Task: estimate the PBEsol+DMFT result for TiRuO4 in P21/c.
Answer: coefficient of the T-linear term in the electronic heat capacity 30.780 mJ/(mol K²)

Task: estimate the r2SCAN result for ZrNiCuIn in F4̄3m.
Answer: energy above hull (E_hull) 0.0 meV per atom, cohesive energy per atom 4.54 eV/atom, density of states at the Fermi energy 0.38 per eV per atom, unenhanced Sommerfeld coefficient γ 3.60 mJ/(mol K²) and ρ_calc 8.63 g/cm3

Q: What does PBEsol+DMFT give for La₂PdZnAs₂O₂ in P4̄m2 (+2.4% equibiaxial strain in (110), other strain components zero)?
A: The coefficient of the T-linear term in the electronic heat capacity is 10.416 mJ/(mol K²).

Q: What does r2SCAN give for ScZrAl in P4/nmm?
A: The energy above hull (E_hull) is 82 meV per atom, the cohesive energy per atom is 4.75 eV/atom, the density of states at the Fermi energy is 0.64 per eV per atom, the unenhanced Sommerfeld coefficient γ is 4.53 mJ/(mol K²) and the ρ_calc is 4.30 g/cm3.